Calculated properties

r2SCAN with spin–orbit coupling predicts that holes in rhombohedral InGaAsP (R3m, rhombohedral) (remark: The undoped crystal's own electrons and holes change the coefficient by 10 μV/K or more up to 10¹⁸ per cm³ at 600 K and up to 10¹⁹ at 900 K, and the second set's often at heavier doping and lower temperature too. Those values, of which some even have their sign reversed, hang on the gap, and on giving electrons and holes the same relaxation time. r2SCAN usually makes a gap too narrow. HSE06 gives these bands a gap of 0.61 eV) has an absolute Seebeck coefficient S(T = 600 K) at doping level N = 1e+18 cm⁻³ of 153 μV K⁻¹, an absolute Seebeck coefficient S(T = 600 K) at doping level N = 1e+19 cm⁻³ of 309 μV K⁻¹, an absolute Seebeck coefficient S(T = 600 K) at doping level N = 1e+20 cm⁻³ of 167 μV K⁻¹ and an absolute Seebeck coefficient S(T = 600 K) at doping level N = 1e+21 cm⁻³ of 61 μV K⁻¹.
HSE06 with spin–orbit coupling predicts that electron carriers in orthorhombic SrGa4O7 (Pmn2_1, orthorhombic) has an absolute Seebeck coefficient S(T = 600 K) at doping level N = 1e+18 cm⁻³ of -453 μV K⁻¹, an absolute Seebeck coefficient S(T = 600 K) at doping level N = 1e+19 cm⁻³ of -259 μV K⁻¹ and an absolute Seebeck coefficient S(T = 600 K) at doping level N = 1e+20 cm⁻³ of -98 μV K⁻¹.
HSE06 with spin–orbit coupling predicts that holes in trigonal BaCa2P2 (P-3m1, trigonal) has an absolute Seebeck coefficient S(T = 600 K) at doping level N = 1e+18 cm⁻³ of 804 μV K⁻¹, an absolute Seebeck coefficient S(T = 600 K) at doping level N = 1e+19 cm⁻³ of 606 μV K⁻¹, an absolute Seebeck coefficient S(T = 600 K) at doping level N = 1e+20 cm⁻³ of 409 μV K⁻¹ and an absolute Seebeck coefficient S(T = 600 K) at doping level N = 1e+21 cm⁻³ of 222 μV K⁻¹.
HSE06 with spin–orbit coupling predicts that holes in orthorhombic Nb2SbO7F (Cmmm, orthorhombic) has an absolute Seebeck coefficient S(T = 600 K) at doping level N = 1e+18 cm⁻³ of 757 μV K⁻¹, an absolute Seebeck coefficient S(T = 600 K) at doping level N = 1e+19 cm⁻³ of 559 μV K⁻¹, an absolute Seebeck coefficient S(T = 600 K) at doping level N = 1e+20 cm⁻³ of 361 μV K⁻¹ and an absolute Seebeck coefficient S(T = 600 K) at doping level N = 1e+21 cm⁻³ of 168 μV K⁻¹.
r2SCAN with spin–orbit coupling gives electron carriers in orthorhombic Cs2LiPO4 (Cmc2_1, orthorhombic) an absolute Seebeck coefficient S(T = 600 K) at doping level N = 1e+18 cm⁻³ of -480 μV K⁻¹, an absolute Seebeck coefficient S(T = 600 K) at doping level N = 1e+19 cm⁻³ of -285 μV K⁻¹ and an absolute Seebeck coefficient S(T = 600 K) at doping level N = 1e+20 cm⁻³ of -114 μV K⁻¹.
HSE06 with spin–orbit coupling predicts that holes in BaZn3ScGaO7 (P63mc) has an absolute Seebeck coefficient S(T = 600 K) at doping level N = 1e+18 cm⁻³ of 808 μV K⁻¹, an absolute Seebeck coefficient S(T = 600 K) at doping level N = 1e+19 cm⁻³ of 610 μV K⁻¹, an absolute Seebeck coefficient S(T = 600 K) at doping level N = 1e+20 cm⁻³ of 412 μV K⁻¹ and an absolute Seebeck coefficient S(T = 600 K) at doping level N = 1e+21 cm⁻³ of 214 μV K⁻¹.
HSE06 with spin–orbit coupling gives holes in BaAu2SnSeS3 (P1) an absolute Seebeck coefficient S(T = 600 K) at doping level N = 1e+18 cm⁻³ of 519 μV K⁻¹, an absolute Seebeck coefficient S(T = 600 K) at doping level N = 1e+19 cm⁻³ of 322 μV K⁻¹, an absolute Seebeck coefficient S(T = 600 K) at doping level N = 1e+20 cm⁻³ of 141 μV K⁻¹ and an absolute Seebeck coefficient S(T = 600 K) at doping level N = 1e+21 cm⁻³ of 35 μV K⁻¹.
r2SCAN with spin–orbit coupling gives electrons in NdZnAsO (P4/nmm) an absolute Seebeck coefficient S(T = 600 K) at doping level N = 1e+18 cm⁻³ of -448 μV K⁻¹, an absolute Seebeck coefficient S(T = 600 K) at doping level N = 1e+19 cm⁻³ of -257 μV K⁻¹ and an absolute Seebeck coefficient S(T = 600 K) at doping level N = 1e+20 cm⁻³ of -118 μV K⁻¹.
HSE06 with spin–orbit coupling gives electron carriers in hexagonal RbZnBe3F9 (P-6c2, hexagonal) an absolute Seebeck coefficient S(T = 600 K) at doping level N = 1e+18 cm⁻³ of -518 μV K⁻¹, an absolute Seebeck coefficient S(T = 600 K) at doping level N = 1e+19 cm⁻³ of -322 μV K⁻¹ and an absolute Seebeck coefficient S(T = 600 K) at doping level N = 1e+20 cm⁻³ of -144 μV K⁻¹.
r2SCAN with spin–orbit coupling gives holes in triclinic Tl2GeS3 (P-1, triclinic) an absolute Seebeck coefficient S(T = 600 K) at doping level N = 1e+18 cm⁻³ of 664 μV K⁻¹, an absolute Seebeck coefficient S(T = 600 K) at doping level N = 1e+19 cm⁻³ of 466 μV K⁻¹, an absolute Seebeck coefficient S(T = 600 K) at doping level N = 1e+20 cm⁻³ of 273 μV K⁻¹ and an absolute Seebeck coefficient S(T = 600 K) at doping level N = 1e+21 cm⁻³ of 104 μV K⁻¹.
r2SCAN with spin–orbit coupling gives holes in Cu3TaSe3S (R3m) an absolute Seebeck coefficient S(T = 600 K) at doping level N = 1e+18 cm⁻³ of 672 μV K⁻¹, an absolute Seebeck coefficient S(T = 600 K) at doping level N = 1e+19 cm⁻³ of 475 μV K⁻¹, an absolute Seebeck coefficient S(T = 600 K) at doping level N = 1e+20 cm⁻³ of 285 μV K⁻¹ and an absolute Seebeck coefficient S(T = 600 K) at doping level N = 1e+21 cm⁻³ of 126 μV K⁻¹.
HSE06 with spin–orbit coupling predicts that electrons in CsAsF6 (R-3) has an absolute Seebeck coefficient S(T = 600 K) at doping level N = 1e+18 cm⁻³ of -554 μV K⁻¹, an absolute Seebeck coefficient S(T = 600 K) at doping level N = 1e+19 cm⁻³ of -357 μV K⁻¹, an absolute Seebeck coefficient S(T = 600 K) at doping level N = 1e+20 cm⁻³ of -172 μV K⁻¹ and an absolute Seebeck coefficient S(T = 600 K) at doping level N = 1e+21 cm⁻³ of -48 μV K⁻¹.
r2SCAN with spin–orbit coupling gives holes in apatite-type Ba10(PO4)6S (remark: The holes are so heavy that they may hop rather than move in bands, which the calculation assumes) an absolute Seebeck coefficient S(T = 600 K) at doping level N = 1e+18 cm⁻³ of 738 μV K⁻¹, an absolute Seebeck coefficient S(T = 600 K) at doping level N = 1e+19 cm⁻³ of 540 μV K⁻¹, an absolute Seebeck coefficient S(T = 600 K) at doping level N = 1e+20 cm⁻³ of 340 μV K⁻¹ and an absolute Seebeck coefficient S(T = 600 K) at doping level N = 1e+21 cm⁻³ of 129 μV K⁻¹.
HSE06 with spin–orbit coupling gives holes in tetragonal CdZnSi2As4 (I-4, tetragonal) an absolute Seebeck coefficient S(T = 600 K) at doping level N = 1e+18 cm⁻³ of 577 μV K⁻¹, an absolute Seebeck coefficient S(T = 600 K) at doping level N = 1e+19 cm⁻³ of 382 μV K⁻¹, an absolute Seebeck coefficient S(T = 600 K) at doping level N = 1e+20 cm⁻³ of 210 μV K⁻¹ and an absolute Seebeck coefficient S(T = 600 K) at doping level N = 1e+21 cm⁻³ of 92 μV K⁻¹.
r2SCAN with spin–orbit coupling gives holes in tetragonal Ag2BeSnSe4 (I-4, tetragonal) (remark: The undoped crystal's own electrons and holes change the coefficient by 10 μV/K or more up to 10¹⁸ per cm³ at 900 K, and the second set's often at heavier doping and lower temperature too. Those values hang on the gap, and on giving electrons and holes the same relaxation time. r2SCAN usually makes a gap too narrow. HSE06 gives these bands a gap of 1.39 eV) an absolute Seebeck coefficient S(T = 600 K) at doping level N = 1e+18 cm⁻³ of 676 μV K⁻¹, an absolute Seebeck coefficient S(T = 600 K) at doping level N = 1e+19 cm⁻³ of 480 μV K⁻¹, an absolute Seebeck coefficient S(T = 600 K) at doping level N = 1e+20 cm⁻³ of 294 μV K⁻¹ and an absolute Seebeck coefficient S(T = 600 K) at doping level N = 1e+21 cm⁻³ of 142 μV K⁻¹.
HSE06 with spin–orbit coupling gives holes in α-Na2S2 (P-62m, hexagonal) an absolute Seebeck coefficient S(T = 600 K) at doping level N = 1e+18 cm⁻³ of 685 μV K⁻¹, an absolute Seebeck coefficient S(T = 600 K) at doping level N = 1e+19 cm⁻³ of 487 μV K⁻¹, an absolute Seebeck coefficient S(T = 600 K) at doping level N = 1e+20 cm⁻³ of 295 μV K⁻¹ and an absolute Seebeck coefficient S(T = 600 K) at doping level N = 1e+21 cm⁻³ of 130 μV K⁻¹.
HSE06 with spin–orbit coupling gives electrons in Ba2AgSbO6 (I4/m) an absolute Seebeck coefficient S(T = 600 K) at doping level N = 1e+18 cm⁻³ of -800 μV K⁻¹, an absolute Seebeck coefficient S(T = 600 K) at doping level N = 1e+19 cm⁻³ of -602 μV K⁻¹, an absolute Seebeck coefficient S(T = 600 K) at doping level N = 1e+20 cm⁻³ of -403 μV K⁻¹ and an absolute Seebeck coefficient S(T = 600 K) at doping level N = 1e+21 cm⁻³ of -207 μV K⁻¹.
HSE06 with spin–orbit coupling predicts that electron carriers in LiInSiO4 olivine has an absolute Seebeck coefficient S(T = 600 K) at doping level N = 1e+18 cm⁻³ of -471 μV K⁻¹, an absolute Seebeck coefficient S(T = 600 K) at doping level N = 1e+19 cm⁻³ of -276 μV K⁻¹ and an absolute Seebeck coefficient S(T = 600 K) at doping level N = 1e+20 cm⁻³ of -108 μV K⁻¹.
HSE06 with spin–orbit coupling predicts that electron carriers in orthorhombic Ba3P4 (Fdd2, orthorhombic) has an absolute Seebeck coefficient S(T = 600 K) at doping level N = 1e+18 cm⁻³ of -611 μV K⁻¹, an absolute Seebeck coefficient S(T = 600 K) at doping level N = 1e+19 cm⁻³ of -414 μV K⁻¹, an absolute Seebeck coefficient S(T = 600 K) at doping level N = 1e+20 cm⁻³ of -226 μV K⁻¹ and an absolute Seebeck coefficient S(T = 600 K) at doping level N = 1e+21 cm⁻³ of -80 μV K⁻¹.
r2SCAN with spin–orbit coupling gives holes in orthorhombic BaSr3Sn2 (Pmc2_1, orthorhombic) (remark: The undoped crystal's own electrons and holes change the coefficient by 10 μV/K or more up to 10¹⁹ per cm³ at 600 K and up to 10²⁰ at 900 K, and the second set's often at heavier doping and lower temperature too. Those values, of which some even have their sign reversed, hang on the gap, and on giving electrons and holes the same relaxation time. r2SCAN usually makes a gap too narrow) an absolute Seebeck coefficient S(T = 600 K) at doping level N = 1e+18 cm⁻³ of 133 μV K⁻¹, an absolute Seebeck coefficient S(T = 600 K) at doping level N = 1e+19 cm⁻³ of 390 μV K⁻¹, an absolute Seebeck coefficient S(T = 600 K) at doping level N = 1e+20 cm⁻³ of 214 μV K⁻¹ and an absolute Seebeck coefficient S(T = 600 K) at doping level N = 1e+21 cm⁻³ of 69 μV K⁻¹.
r2SCAN with spin–orbit coupling gives electron carriers in orthorhombic CdZnO2 (Pna2_1, orthorhombic) (remark: The undoped crystal's own electrons and holes change the coefficient by 10 μV/K or more up to 10¹⁸ per cm³ at 600 K and up to 10¹⁸ at 900 K, and the second set's often at heavier doping and lower temperature too. Those values hang on the gap, and on giving electrons and holes the same relaxation time. r2SCAN usually makes a gap too narrow. HSE06 gives these bands a gap of 1.59 eV) an absolute Seebeck coefficient S(T = 600 K) at doping level N = 1e+18 cm⁻³ of -303 μV K⁻¹, an absolute Seebeck coefficient S(T = 600 K) at doping level N = 1e+19 cm⁻³ of -147 μV K⁻¹ and an absolute Seebeck coefficient S(T = 600 K) at doping level N = 1e+20 cm⁻³ of -53 μV K⁻¹.
HSE06 with spin–orbit coupling predicts that holes in monoclinic Mg2Cd2TeSe3 (C2, monoclinic) has an absolute Seebeck coefficient S(T = 600 K) at doping level N = 1e+18 cm⁻³ of 646 μV K⁻¹, an absolute Seebeck coefficient S(T = 600 K) at doping level N = 1e+19 cm⁻³ of 448 μV K⁻¹, an absolute Seebeck coefficient S(T = 600 K) at doping level N = 1e+20 cm⁻³ of 259 μV K⁻¹ and an absolute Seebeck coefficient S(T = 600 K) at doping level N = 1e+21 cm⁻³ of 109 μV K⁻¹.
HSE06 with spin–orbit coupling predicts that holes in monoclinic Na4SnO3 (Cc, monoclinic) has an absolute Seebeck coefficient S(T = 600 K) at doping level N = 1e+18 cm⁻³ of 697 μV K⁻¹, an absolute Seebeck coefficient S(T = 600 K) at doping level N = 1e+19 cm⁻³ of 499 μV K⁻¹, an absolute Seebeck coefficient S(T = 600 K) at doping level N = 1e+20 cm⁻³ of 303 μV K⁻¹ and an absolute Seebeck coefficient S(T = 600 K) at doping level N = 1e+21 cm⁻³ of 122 μV K⁻¹.
r2SCAN with spin–orbit coupling gives holes in hexagonal BaReH9 (P6_3/mmc, hexagonal) an absolute Seebeck coefficient S(T = 600 K) at doping level N = 1e+18 cm⁻³ of 580 μV K⁻¹, an absolute Seebeck coefficient S(T = 600 K) at doping level N = 1e+19 cm⁻³ of 384 μV K⁻¹, an absolute Seebeck coefficient S(T = 600 K) at doping level N = 1e+20 cm⁻³ of 208 μV K⁻¹ and an absolute Seebeck coefficient S(T = 600 K) at doping level N = 1e+21 cm⁻³ of 99 μV K⁻¹.
r2SCAN with spin–orbit coupling gives electrons in MgIn2O4 (P4122) an absolute Seebeck coefficient S(T = 600 K) at doping level N = 1e+18 cm⁻³ of -407 μV K⁻¹, an absolute Seebeck coefficient S(T = 600 K) at doping level N = 1e+19 cm⁻³ of -216 μV K⁻¹ and an absolute Seebeck coefficient S(T = 600 K) at doping level N = 1e+20 cm⁻³ of -73 μV K⁻¹.
r2SCAN with spin–orbit coupling predicts that holes in trigonal BaAlSiH (P3m1, trigonal) (remark: The undoped crystal's own electrons and holes change the coefficient by 10 μV/K or more up to 10¹⁹ per cm³ at 900 K, and the second set's often at heavier doping and lower temperature too. Those values hang on the gap, and on giving electrons and holes the same relaxation time. r2SCAN usually makes a gap too narrow. HSE06 gives these bands a gap of 1.18 eV) has an absolute Seebeck coefficient S(T = 600 K) at doping level N = 1e+18 cm⁻³ of 636 μV K⁻¹, an absolute Seebeck coefficient S(T = 600 K) at doping level N = 1e+19 cm⁻³ of 440 μV K⁻¹, an absolute Seebeck coefficient S(T = 600 K) at doping level N = 1e+20 cm⁻³ of 255 μV K⁻¹ and an absolute Seebeck coefficient S(T = 600 K) at doping level N = 1e+21 cm⁻³ of 132 μV K⁻¹.
r2SCAN with spin–orbit coupling gives holes in orthorhombic Pd3S (Cmcm, orthorhombic) (remark: The undoped crystal's own electrons and holes change the coefficient by 10 μV/K or more up to 10²¹ per cm³ at 300 K, up to 10²¹ at 600 K and up to 10²¹ at 900 K, and the second set's often at heavier doping and lower temperature too. Those values, of which some even have their sign reversed, hang on the overlap, and on giving electrons and holes the same relaxation time. r2SCAN can close a real gap. HSE06 gives these bands no gap) an absolute Seebeck coefficient S(T = 600 K) at doping level N = 1e+18 cm⁻³ of -6 μV K⁻¹, an absolute Seebeck coefficient S(T = 600 K) at doping level N = 1e+19 cm⁻³ of -6 μV K⁻¹, an absolute Seebeck coefficient S(T = 600 K) at doping level N = 1e+20 cm⁻³ of -5 μV K⁻¹ and an absolute Seebeck coefficient S(T = 600 K) at doping level N = 1e+21 cm⁻³ of 6 μV K⁻¹.
r2SCAN with spin–orbit coupling gives electrons in Ga4GeSb2Se (I-42m) (remark: The undoped crystal's own electrons and holes change the coefficient by 10 μV/K or more up to 10¹⁸ per cm³ at 600 K and up to 10¹⁹ at 900 K, and the second set's often at heavier doping and lower temperature too. Those values hang on the gap, and on giving electrons and holes the same relaxation time. r2SCAN usually makes a gap too narrow. HSE06 gives these bands a gap of 0.58 eV) an absolute Seebeck coefficient S(T = 600 K) at doping level N = 1e+18 cm⁻³ of -245 μV K⁻¹, an absolute Seebeck coefficient S(T = 600 K) at doping level N = 1e+19 cm⁻³ of -212 μV K⁻¹ and an absolute Seebeck coefficient S(T = 600 K) at doping level N = 1e+20 cm⁻³ of -88 μV K⁻¹.
HSE06 with spin–orbit coupling predicts that holes in Bi4Te3Se3 (R3m) has an absolute Seebeck coefficient S(T = 600 K) at doping level N = 1e+19 cm⁻³ of 146 μV K⁻¹, an absolute Seebeck coefficient S(T = 600 K) at doping level N = 1e+20 cm⁻³ of 180 μV K⁻¹ and an absolute Seebeck coefficient S(T = 600 K) at doping level N = 1e+21 cm⁻³ of 56 μV K⁻¹.
HSE06 with spin–orbit coupling gives holes in tetragonal Ca(AsF6)2 (P-4m2, tetragonal) (remark: The holes are so heavy that they may hop rather than move in bands, which the calculation assumes) an absolute Seebeck coefficient S(T = 600 K) at doping level N = 1e+18 cm⁻³ of 845 μV K⁻¹, an absolute Seebeck coefficient S(T = 600 K) at doping level N = 1e+19 cm⁻³ of 647 μV K⁻¹, an absolute Seebeck coefficient S(T = 600 K) at doping level N = 1e+20 cm⁻³ of 448 μV K⁻¹ and an absolute Seebeck coefficient S(T = 600 K) at doping level N = 1e+21 cm⁻³ of 252 μV K⁻¹.
r2SCAN with spin–orbit coupling gives holes in tetragonal TaN (I4_1md, tetragonal) (remark: The undoped crystal's own electrons and holes change the coefficient by 10 μV/K or more up to 10¹⁸ per cm³ at 600 K and up to 10¹⁹ at 900 K, and the second set's often at heavier doping and lower temperature too. Those values hang on the gap, and on giving electrons and holes the same relaxation time. r2SCAN usually makes a gap too narrow. HSE06 gives these bands a gap of 0.75 eV) an absolute Seebeck coefficient S(T = 600 K) at doping level N = 1e+18 cm⁻³ of 399 μV K⁻¹, an absolute Seebeck coefficient S(T = 600 K) at doping level N = 1e+19 cm⁻³ of 238 μV K⁻¹ and an absolute Seebeck coefficient S(T = 600 K) at doping level N = 1e+20 cm⁻³ of 103 μV K⁻¹.
HSE06 hybrid DFT gives electron carriers in rhombohedral TlDySe2 (R-3m, rhombohedral) an absolute Seebeck coefficient S(T = 600 K) at doping level N = 1e+18 cm⁻³ of -712 μV K⁻¹, an absolute Seebeck coefficient S(T = 600 K) at doping level N = 1e+19 cm⁻³ of -514 μV K⁻¹, an absolute Seebeck coefficient S(T = 600 K) at doping level N = 1e+20 cm⁻³ of -319 μV K⁻¹ and an absolute Seebeck coefficient S(T = 600 K) at doping level N = 1e+21 cm⁻³ of -141 μV K⁻¹.